[r2SCAN+rVV10] YMgScSe4 [Imma], (110) surface, ending in half a plane of Mg over Se, from the bulk band edges: surface electron affinity χ = 4.2 eV
[TM] Cs2SnCl2I2 [I4/mmm], (100) surface, 13.8 Å film: surface electron affinity χ = 2.8 eV
[HSE06] BiMnO5As (010) surface [No. 2], terminated by half a plane of O over half a plane of Bi, half a plane of Bi, half a plane of O and O, from the bulk band edges: surface electron affinity χ = 1.6 eV
[r2SCAN] vanadium monosulfide (21-30) surface [No. 194], terminated by S over 2 V, S and S, from the bulk band edges: surface electron affinity χ = 3.6 eV